Simulation summary

With an independent-particle absorption spectrum (r2SCAN, shifted to HSE06's gap), we obtain for CaCd(SeCN)4 (space group P-1) (gap: HSE06, wavelength: 589, thickness: 500) a calculated height of the onset of absorption above the band gap of 0.18 eV and a spread of the onset of absorption between polarisations of 0.10 eV. With r²SCAN, we obtain for Ge2SCl2 (space group Cmcm, #63) (gap: own, wavelength: 589, thickness: 500) a calculated height of the onset of absorption above the band gap of 0.00 eV, a calculated Kane energy of the transition across the least direct gap of 3.00 eV, a spread of the onset of absorption between polarisations of 2.54 eV, an absorption coefficient at 589 nm of 17.12 per μm, a limiting solar efficiency of a film 500 nm thick of 22.0 % and a refractive index at 589 nm of 2.64. With an independent-particle absorption spectrum (r2SCAN+rVV10, shifted to HSE06's gap), we obtain for RbAuCl3 (space group C2/m, #12) a calculated height of the onset of absorption above the band gap of 0.09 eV.